Simulation summary

r2SCAN + SOC gives SbTe (P3̄m1) (remark: The undoped crystal's own electrons and holes change the coefficient by 10 μV/K or more up to 10¹⁹ per cm³ at 300 K, up to 10²⁰ at 600 K and up to 10²⁰ at 900 K, and the second set's often at heavier doping and lower temperature too. Those values hang on the overlap, and on giving electrons and holes the same relaxation time. r2SCAN can close a real gap. HSE06 gives these bands no gap) a relaxation-time-normalized electrical conductivity of the undoped crystal parallel to the a axis at room temperature of 7.8 ×10¹⁸ per Ω m s, a relaxation-time-normalized electrical conductivity of the undoped crystal parallel to the a axis at 600 K of 9.7 ×10¹⁸ per Ω m s and a relaxation-time-normalized electrical conductivity of the undoped crystal parallel to the a axis at 900 K of 13 ×10¹⁸ per Ω m s.
r²SCAN gives InMnPt₂ (I4/mmm) a Pt–In nearest-neighbor distance of 2.80 Å and a Pt–Mn nearest-neighbor distance of 2.80 Å.
r²SCAN gives Cs₂CuO₄Pd (Amm2) an electron density-of-states effective mass of 10 m_0, a 300 K effective density of conduction-band states N_C of 8.1e+20 cm^-3, an energy separation to the next conduction band of the same spin of 0.01 eV, a hole effective mass m_h* of 20 m_0, a m_dh* of 8.2 m_0 and a valence-band effective DOS at room temperature of 5.9e+20 cm^-3.
r²SCAN gives Al₃NZr₅ (P6₃/mcm) a mean phonon frequency ⟨ω⟩ for Zr atoms of 158 cm⁻¹, a mean phonon frequency ⟨ω⟩ for Al atoms of 260 cm⁻¹ and a mean phonon frequency ⟨ω⟩ for N atoms of 430 cm⁻¹.
r2SCAN+rVV10 gives C₁₃H₁₈BrClO₃ (P2₁) a Cl quadrupolar coupling magnitude of 65.1 MHz and a highest Cl NQR frequency of 32.5 MHz.
r2SCAN shifted to the HSE06 gap gives Cd₂P₂O₇·2H₂O (P1̄) a direct optical absorption onset E_onset at 1 μm⁻¹ of 6.09 eV, a calculated blueshift of the absorption onset from the bandgap of 0.80 eV, a direct optical absorption onset E_onset at 10 μm⁻¹ of 7.09 eV, a direct contribution to the absorption coefficient at 589 nm of 0.00 per μm and a theoretical maximum power conversion efficiency of a 0.5 μm thick solar cell from direct absorption of 0.0 %.
r²SCAN predicts that MoNiP₈ (P3̄1c) has an interband contribution to ε_2 at 0.5 eV of 23, an interband contribution to ε_2 at 0.75 eV of 25, an interband contribution to ε_2 at 1 eV of 34, an interband contribution to ε_2 at 1.25 eV of 27, an interband contribution to ε_2 at 1.5 eV of 28 and an interband contribution to ε_2 at 2 eV of 22.
r2SCAN+rVV10 gives GeMnSe₃ (P2₁/m) (at 300 K) a median speed of heat-carrying phonons along the lowest-κ direction of 1.4 km s⁻¹ and a median heat-carrier lifetime in the least thermally conductive direction of 56 ps.